Computed values

| crystal | space group | functional | me* along b [m_0] | electron mass parallel to the c-axis [m_0] | electron effective mass along a [m_0] |
|---|---|---|---|---|---|
| Na2BaOsO5 | Immm | r2SCAN | 0.68 | 1.9 | 2.1 |